First-principles data

r2SCAN shifted to the HSE06 gap + spin-orbit coupling gives Hf2Ir2BiSb (space group Pm) a refractive index extrapolated to infinite wavelength of 3.98, an electronic part of the relative permittivity (ε_el) of 15.9, an optical constant n at 589 nm of 4.40, a Δn(λ → ∞) of 0.016, a birefringence value (Δn) at λ = 589 nm of 0.062 and a lowest photon energy with direct absorption coefficient α_dir ≥ 1 μm⁻¹ of 0.68 eV.
MACE-MPA-0 (machine-learned potential) predicts that Ni5PdGe3 (space group Amm2) has a volume per atom of 12.6 Å3/atom.